Calculated properties

Q: What does r2SCAN+U give for YVO3 (Pnma)?
A: The mass density is 5.53 g/cm3 and the energy above the lowest-energy combination of other phases is -48 meV/atom.

Q: What does r2SCAN meta-GGA give for K3PO4 (Pnma)?
A: The mass density is 2.63 g/cm3, the energy above the lowest-energy combination of other phases is -186 meV/atom and the cohesive energy per atom is 4.56 eV per atom.
In the lab, K3PO4 (Pnma) shows a density of 2.564 g/cm³ (orthorhombic, 290 K, listed as specific gravity).

Q: What does r2SCAN+rVV10 give for monoclinic HgTe6 (No. 5)?
A: The mass density is 6.87 g/cm3, the energy above the lowest-energy combination of other phases is 7 meV/atom and the cohesive energy per atom is 2.27 eV per atom.

Task: estimate the r2SCAN+U result for NiCo2O4 (P4122).
Answer: mass density 5.90 g/cm3
When NiCo2O4 (spinel, Fd-3m) is measured, the density is 6.015 g/cm³ (X-ray density).

Task: estimate the r2SCAN meta-GGA result for tetragonal CoCu2Al7 (No. 139).
Answer: mass density 4.19 g/cm3, cohesive energy per atom 3.96 eV per atom and density of states at the Fermi energy 0.20 per eV per atom

Q: What does r2SCAN+rVV10 give for MgHg2Cd2Te5 (I-4m2)?
A: The mass density is 6.22 g/cm3, the energy above the lowest-energy combination of other phases is 4 meV/atom and the cohesive energy per atom is 2.32 eV per atom.

Task: estimate the r2SCAN+rVV10 result for amorphous Ba35B33Al32 oxide (remark: a learned potential made the glass).
Answer: ρ 3.886 g/cm3, Young modulus 50.899 GPa, average number of nearest neighbors per cation 4.961, mean bond distance 2.246 angstrom and formation energy -3.059 eV per atom

Q: What does r2SCAN+rVV10 give for Si2CO2 (P21)?
A: The mass density is 2.87 g/cm3, the energy above the lowest-energy combination of other phases is 65 meV/atom and the cohesive energy per atom is 6.51 eV per atom.

Q: What does r2SCAN+rVV10 give for tetragonal Ba2NiRhSi2 (No. 115)?
A: The mass density is 5.07 g/cm3.

Q: What does r2SCAN+rVV10 give for enargite Cu3AsS4?
A: The mass density is 4.58 g/cm3, the energy above the lowest-energy combination of other phases is 25 meV/atom and the cohesive energy per atom is 3.76 eV per atom.
Experiment gives it a density of 4.43 g/cm³ (enargite).

Task: estimate the r2SCAN meta-GGA result for K2ZnSb (R3m).
Answer: mass density 2.61 g/cm3, energy above the lowest-energy combination of other phases 149 meV/atom, cohesive energy per atom 1.79 eV per atom and density of states at the Fermi energy 0.39 per eV per atom

Q: What does r2SCAN meta-GGA give for trigonal Al3O3(PO4) (No. 157)?
A: The mass density is 2.92 g/cm3, the energy above the lowest-energy combination of other phases is 75 meV/atom and the cohesive energy per atom is 6.08 eV per atom.

Task: estimate the r2SCAN meta-GGA result for amorphous W59Mo31B10 (remark: a learned potential made the glass).
Answer: ρ 15.101 g/cm3, average coordination number 12.5, mean bond distance 2.818 angstrom and formation energy 0.299 eV per atom

Q: What does r2SCAN meta-GGA give for tetragonal TmCo2Ge2 (No. 139)?
A: The mass density is 9.38 g/cm3, the energy above the lowest-energy combination of other phases is -55 meV/atom and the density of states at the Fermi energy is 0.34 per eV per atom.

Q: What does r2SCAN+rVV10 give for anti-CdCl2-type Cs2O (R-3m)?
A: The mass density is 4.89 g/cm3, the energy above the lowest-energy combination of other phases is -151 meV/atom and the cohesive energy per atom is 2.66 eV per atom.
Experiment gives it a density of 4.68 g/cm³ and a cohesive energy of 179.6 kcal/mol.

Task: estimate the r2SCAN+rVV10 result for Al0.67Si0.21Y0.12O1.605 glass (remark: a learned potential made the glass).
Answer: ρ 3.256 g/cm3, Young modulus 123.393 GPa, average number of nearest neighbors per cation 4.680, mean bond distance 1.857 angstrom and formation energy -3.232 eV per atom

Task: estimate the r2SCAN meta-GGA result for antiperovskite Ni3CdN.
Answer: mass density 9.04 g/cm3, energy above the lowest-energy combination of other phases -88 meV/atom, cohesive energy per atom 4.06 eV per atom and density of states at the Fermi energy 0.50 per eV per atom

Task: estimate the r2SCAN meta-GGA result for hexagonal Mg5Zn2Al (No. 194).
Answer: mass density 2.82 g/cm3

Task: estimate the r2SCAN+rVV10 result for C15H10O6Zn (P2/c).
Answer: mass density 1.90 g/cm3

Task: estimate the r2SCAN+U result for monoclinic Mg2V3O8 (No. 12).
Answer: mass density 4.01 g/cm3 and energy above the lowest-energy combination of other phases 51 meV/atom

Q: What does DFT (PBEsol) give for monoclinic Co3RhNi4Cu6 (No. 6)?
A: The mass density is 9.600 g/cm3, the average nearest-neighbour interatomic distance is 2.461 angstrom, the cell parameter a is 4.309 angstrom, the b-axis length is 2.508 angstrom, the c is 14.42 angstrom and the conventional unit-cell parameter β is 96.06 °.

Task: estimate the r2SCAN+U result for cubic Cu2MgO4 (No. 227).
Answer: mass density 5.01 g/cm3

Task: estimate the r2SCAN+U+rVV10 result for Cr3Si4O12 (P-1).
Answer: mass density 3.44 g/cm3 and energy above the lowest-energy combination of other phases 60 meV/atom

Q: What does r2SCAN meta-GGA give for hexagonal Sr6Ge (No. 189)?
A: The mass density is 3.02 g/cm3, the cohesive energy per atom is 2.20 eV per atom and the density of states at the Fermi energy is 0.52 per eV per atom.

Task: estimate the DFT (PBEsol) result for tetragonal LaCo9Si4 (No. 140).
Answer: mass density 7.79 g/cm3, energy above the lowest-energy combination of other phases -12 meV/atom and density of states at the Fermi energy 0.97 per eV per atom

Q: What does r2SCAN+rVV10 give for Si0.58Zn0.27La0.15O1.655 glass (remark: a learned potential made the glass)?
A: The ρ is 3.771 g/cm3, the Young modulus is 76.785 GPa, the average number of nearest neighbors per cation is 4.511, the mean bond distance is 1.925 angstrom and the formation energy is -2.826 eV per atom.

Task: estimate the DFT (PBEsol) result for tetragonal TaNb2Pd3 (No. 123).
Answer: mass density 12.04 g/cm3, average nearest-neighbour interatomic distance 2.784 angstrom, cell parameter a 2.784 angstrom, c 12.20 angstrom and average distance from the Pd site to its 12 nearest neighbors 2.815 angstrom

Task: estimate the r2SCAN+rVV10 result for Bi2ZnFeTe5 (P-1).
Answer: mass density 6.85 g/cm3, energy above the lowest-energy combination of other phases 35 meV/atom and cohesive energy per atom 2.95 eV per atom

Q: What does DFT (PBEsol) give for Ag2In5 (C2/m)?
A: The mass density is 8.353 g/cm3, the average nearest-neighbour interatomic distance is 2.999 angstrom, the cell parameter a is 5.543 angstrom, the b-axis length is 3.310 angstrom, the c is 17.26 angstrom and the conventional unit-cell parameter β is 97.34 °.

Task: estimate the r2SCAN+rVV10 result for rhombohedral ordered CdSe0.2S0.8 (No. 160).
Answer: mass density 4.98 g/cm3, energy above the lowest-energy combination of other phases 7 meV/atom and cohesive energy per atom 2.92 eV per atom

Q: What does r2SCAN meta-GGA give for monoclinic Sr2MgIn2N4 (No. 12)?
A: The mass density is 5.50 g/cm3, the energy above the lowest-energy combination of other phases is 57 meV/atom, the cohesive energy per atom is 3.82 eV per atom and the density of states at the Fermi energy is 0.06 per eV per atom.

Task: estimate the r2SCAN meta-GGA result for monoclinic ordered Sn0.5Ge0.5Te (No. 8).
Answer: mass density 6.04 g/cm3, energy above the lowest-energy combination of other phases 35 meV/atom and cohesive energy per atom 3.05 eV per atom